DFT results

* Sr3Rh2Sn7 (Cmmm): DFT-r2SCAN partial DOS of Sr 4d states at EF per eV and Sr atom 0.37, partial DOS of Rh 4d states at EF per eV and Rh atom 0.60, partial DOS of Sn 5s states at EF per eV and Sn atom 0.075, partial DOS of Sn 5p states at EF per eV and Sn atom 0.44
* Rb2NaMgF6 (Fm-3m): DFT-r2SCAN partial DOS of F 2p states at EF per eV and F atom 1.61
* KCuTeSe3 (P21/m): r2SCAN+rVV10 partial DOS of Cu 3d states at EF per eV and Cu atom 0.27, partial DOS of Te 5s states at EF per eV and Te atom 0.001, partial DOS of Te 5p states at EF per eV and Te atom 0.11, partial DOS of Se 4p states at EF per eV and Se atom 0.15
* BiAs3 (R-3m): r2SCAN+rVV10 partial DOS of Bi 6s states at EF per eV and Bi atom 0.019, partial DOS of Bi 6p states at EF per eV and Bi atom 0.15, partial DOS of As 4s states at EF per eV and As atom 0.022, partial DOS of As 4p states at EF per eV and As atom 0.079